LiAlSb (P-3m1) by r2SCAN+rVV10 -> density 3.58 g/cm³, cohesive energy 3.07 eV/atom
TlNi2SbTe2 (P6_3/mmc), no spin by r2SCAN -> density 8.28 g/cm³, cohesive energy 3.32 eV/atom, states at Fermi level 0.616 per eV per atom
Cs2KYBr6 (C2/c) by r2SCAN+rVV10 -> density 3.62 g/cm³, energy above competing phases 32 meV/atom, cohesive energy 3.68 eV/atom
AlMoO2(OH)2 (Fdd2) by r2SCAN -> density 4.80 g/cm³, energy above competing phases 124 meV/atom, cohesive energy 5.07 eV/atom
Ba3N4 (Immm) by r2SCAN+rVV10 -> density 4.73 g/cm³, energy above competing phases 41 meV/atom, cohesive energy 4.37 eV/atom, states at Fermi level 0.55 per eV per atom
trirutile Cr2MoO6 by r2SCAN+U -> density 5.29 g/cm³
RbSr3SbO6 (R-3c) by r2SCAN -> density 5.38 g/cm³, energy above competing phases 61 meV/atom, cohesive energy 4.78 eV/atom
W4MoRe3 (P-4m2) by PBE -> density 18.25 g/cm³, energy above competing phases 48 meV/atom, cohesive energy 7.88 eV/atom, states at Fermi level 0.93 per eV per atom
Zr6CoPd2 (I4/mcm) by r2SCAN -> density 7.73 g/cm³, cohesive energy 5.59 eV/atom, states at Fermi level 1.033 per eV per atom
Cd3Ni2F12 (R3) by r2SCAN+U -> density 5.00 g/cm³, energy above competing phases 37 meV/atom
BaCdInH (P4/nmm) by rev-vdW-DF2 -> density 6.04 g/cm³, states at Fermi level 0.438 per eV per atom
RbB2F7 (Cm) by r2SCAN -> density 2.49 g/cm³, energy above competing phases 16 meV/atom, cohesive energy 5.06 eV/atom
Ra2MnCl6 (R-3) by r2SCAN -> density 4.78 g/cm³, energy above competing phases 21 meV/atom, cohesive energy 4.00 eV/atom
ScTi5Cl12 (P1) by r2SCAN+U+rVV10 -> density 2.88 g/cm³, energy above competing phases 25 meV/atom
Ni4CoO5 (I4/m) by r2SCAN+U -> density 6.71 g/cm³, energy above competing phases 3 meV/atom
NbZnGa2 (I4/mmm) by r2SCAN -> density 7.94 g/cm³, cohesive energy 3.64 eV/atom, states at Fermi level 0.35 per eV per atom